layered perovskite Ca2Nb2O7 in P2_1, no. 4 by DFT (r2SCAN) => elastic constant (C44) 41.4 GPa, elastic constant (C55) 66.4 GPa, elastic constant (C66) 91.6 GPa, elastic constant (C15) -0.1 GPa, elastic constant (C25) -1.4 GPa, elastic constant (C35) -0.1 GPa
Sr2NiZn2 in C2/m, no. 12 by DFT (r2SCAN) => elastic constant (C46) 1.8 GPa
In(NH3)(NH2)F2 in P2_1/c, no. 14 by r2SCAN+rVV10 => elastic constant (C11) 63.9 GPa, elastic constant (C12) 35.8 GPa, elastic constant (C13) 30.0 GPa, elastic constant (C22) 87.2 GPa, elastic constant (C23) 40.4 GPa, elastic constant (C33) 49.4 GPa
alpha-Gd2S3 by DFT (r2SCAN) => elastic constant (C44) 40.7 GPa, elastic constant (C55) 42.9 GPa, elastic constant (C66) 46.1 GPa
Y3Mg3PdGe2 in P-62m, no. 189 by DFT (r2SCAN) => elastic constant (C11) 133 GPa, elastic constant (C12) 34.5 GPa, elastic constant (C13) 55.2 GPa, elastic constant (C33) 127 GPa, elastic constant (C44) 71.3 GPa
ScTa5C5 in C2/m, no. 12 by DFT (r2SCAN) => elastic constant (C46) -3.7 GPa
Sr3NiFe2O9 in P-3m1, no. 164 by r2SCAN+U => elastic constant (C11) 280 GPa, elastic constant (C12) 88.3 GPa, elastic constant (C13) 80.6 GPa, elastic constant (C33) 282 GPa, elastic constant (C44) 90.7 GPa, elastic constant (C14) 8.3 GPa
Ca4AuIn3 in P4/mmm by DFT (r2SCAN) => elastic constant (C11) 61.1 GPa, elastic constant (C12) 29.4 GPa, elastic constant (C13) 36.4 GPa, elastic constant (C33) 50.8 GPa, elastic constant (C44) 36.2 GPa, elastic constant (C66) 34.2 GPa
EuNiSi2 in Cmcm, no. 63 by DFT (r2SCAN) => elastic constant (C11) 168 GPa, elastic constant (C12) 64.5 GPa, elastic constant (C13) 42.9 GPa, elastic constant (C22) 183 GPa, elastic constant (C23) 82.7 GPa, elastic constant (C33) 214 GPa
Ca4AuBiO in I4mm, no. 107 by r2SCAN+rVV10 => elastic constant (C11) 95.4 GPa, elastic constant (C12) 31.0 GPa, elastic constant (C13) 32.4 GPa, elastic constant (C33) 62.7 GPa, elastic constant (C44) 15.6 GPa, elastic constant (C66) 36.5 GPa
Mg3ZnGa2 in Cmmm, no. 65 by DFT (r2SCAN) => elastic constant (C11) 97.8 GPa, elastic constant (C12) 23.4 GPa, elastic constant (C13) 43.5 GPa, elastic constant (C22) 98.0 GPa, elastic constant (C23) 42.7 GPa, elastic constant (C33) 91.2 GPa
PdPtCuAl in Pmmm, no. 47 by DFT (r2SCAN) => elastic constant (C11) 250 GPa, elastic constant (C12) 171 GPa, elastic constant (C13) 158 GPa, elastic constant (C22) 299 GPa, elastic constant (C23) 138 GPa, elastic constant (C33) 293 GPa